Hf2Rh3In2 (space group No. 166) / r²SCAN / optical absorption per unit volume of a small spherical particle in water between 400 and 700 nm 13 μm²/μm³ / optical absorption per unit volume of a small spherical particle in water between 700 and 1350 nm 6.0 μm²/μm³
Cu3Te4Cl4 (space group No. 70) / optB86b-vdW / V/N 25.3 Å³ per atom
Sn2Ge7C3 (space group No. 8), B_C defect (site 2 of 3), site fraction 1/9 / r²SCAN / lattice constant a 16.48 angstrom / b-axis lattice constant 3.706 angstrom / c-axis lattice parameter 7.482 angstrom / average distance from the dopant site to its 4 nearest neighbors 2.136 angstrom / relative change in volume per atom 0.534 %
Ba2Sr2Bi2S (space group I4/mmm) / r2SCAN and r2SCAN+rVV10 / ε(0) 34.0
silicon oxide phosphate (space group No. 148), S_O defect, 18f site at (0.02, 0.82, 0.41), most favorable growth conditions for the defect / r2SCAN with HSE06 band edges (remark: further charges may be stable) / defect formation energy of the +1 charge state for EF at the valence band edge -0.06 eV / defect formation energy of the 0 charge state for EF at the valence band edge 0.92 eV
PtSe (space group No. 166) / rev-vdW-DF2 / magnetization M 0.00 μB per atom
CsCl-type HoHg(100)/orthorhombic Si2CN4(100) contact / r2SCAN+rVV10 with HSE06 band edges (remark: this method failed a lab check: a barrier's change between two metals on one substrate; 4f levels left out) / Schottky barrier Φn 2.18 eV / Schottky barrier Φp 3.58 eV
Ti5CuSb3 (space group No. 193) / r²SCAN / plasma frequency ωp 2.54 eV / RMS Fermi velocity 2.92 ×10⁵ m/s / figure of merit ρ0λ 23.3 ×10⁻¹⁶ Ω m² / lowest Drude plasma frequency 2.14 eV / largest principal value of ωp 3.19 eV / resistivity–mean free path product along the best axis 14.7 ×10⁻¹⁶ Ω m²
NbIrGe (space group Pnma), holes / r2SCAN + SOC (remark: The undoped crystal's own electrons and holes change the coefficient by 10 μV/K or more up to 10²¹ per cm³ at 300 K, up to 10²¹ at 600 K and up to 10²¹ at 900 K, and the second set's often at heavier doping and lower temperature too. Those values, of which some even have their sign reversed, hang on the overlap, and on giving electrons and holes the same relaxation time) / thermoelectric power at 300 K and a carrier density of 1e+18 cm⁻³ 1 μV/K / thermoelectric power at 300 K and a carrier density of 1e+19 cm⁻³ 1 μV/K / thermoelectric power at 300 K and a carrier density of 1e+20 cm⁻³ 1 μV/K / thermoelectric power at 300 K and a carrier density of 1e+21 cm⁻³ 1 μV/K
MgSbTe2Br (space group No. 12) / DFT-LDA / electron effective mass m* 0.19 m0
BaAl2Se4 (space group No. 66) / r²SCAN / bulk elastic modulus 31 GPa
Mo3S4 (space group No. 2) / r²SCAN / F_vib including zero-point energy at 50 K 49 meV per atom / F_vib including zero-point energy at 100 K 47 meV per atom / F_vib including zero-point energy at 200 K 37 meV per atom / F_vib including zero-point energy at 298 K 17 meV per atom / F_vib including zero-point energy at 600 K -82 meV per atom / F_vib including zero-point energy at 1000 K -272 meV per atom
Fe7Co (space group No. 71) / r²SCAN / average Bader charge of Fe 0.04 e / average Bader charge of Co -0.27 e
BaZnTeO5 (space group No. 15) / r²SCAN / average Bader charge of Ba 1.64 e / average Bader charge of Zn 1.35 e / average Bader charge of Te 3.46 e / average Bader charge of O -1.29 e
AgBi3O2(PO4)2 (space group No. 1), Bi_Ag defect / DD-RSH-CAM (remark: further charges may be stable) / (2+/+) thermodynamic transition level above the valence band edge 4.01 eV / (2+/+) thermodynamic transition level below the conduction band edge 1.05 eV
pyrochlore Lu2V2O7 (space group No. 227) / r2SCAN+U / valence-band effective DOS at 300 K 1.5e+21 cm^-3 / spacing between the uppermost valence band and the next one of like spin 0.00 eV / splitting between the highest spin-up and highest spin-down valence states 1.12 eV